Q: What does Boltzmann equation in r2SCAN, with S's mass set to 79 give for Mg3Se2S (P-3m1, trigonal) (temperature: 300, mass of: S, mass: 79.0)?
A: The relative coherence contribution to the lattice thermal conductivity at 300 K (BTE, r2SCAN, one element's mass changed) is 4.19 %, the Γ_4ph/Γ_total of heat-carrying phonons at 300 K (r2SCAN, BTE, mass of one element changed) is 12.2 %, the mean free path above which phonons carry half of the heat at 300 K (Boltzmann transport equation, r²SCAN, altered mass for one element) is 20.9 nm, the κ_ph,a (300 K, r2SCAN BTE, modified mass for one atomic species) is 5.91 W/(m·K), the κ_L along b at 300 K (r2SCAN, phonon BTE, modified mass for one element) is 5.91 W/(m·K) and the phonon thermal conductivity in the c direction at 300 K from the BTE with r2SCAN force constants and one element assigned a different mass is 6.87 W/(m·K).

Q: What does Boltzmann equation in r2SCAN, with Te's mass set to 79 give for ordered CaTe0.25S0.75 (Pm-3m, cubic) (temperature: 300, grain: 20, mass of: Te, mass: 79.0)?
A: The relative coherence contribution to the lattice thermal conductivity at 300 K (BTE, r2SCAN, one element's mass changed) is 4.48 %, the Γ_4ph/Γ_total of heat-carrying phonons at 300 K (r2SCAN, BTE, mass of one element changed) is 15.5 %, the mean free path above which phonons carry half of the heat at 300 K (Boltzmann transport equation, r²SCAN, altered mass for one element) is 24.4 nm, the κ_ph,a (300 K, r2SCAN BTE, modified mass for one atomic species) is 5.99 W/(m·K), the κ_L along b at 300 K (r2SCAN, phonon BTE, modified mass for one element) is 5.99 W/(m·K) and the phonon thermal conductivity in the c direction at 300 K from the BTE with r2SCAN force constants and one element assigned a different mass is 5.99 W/(m·K).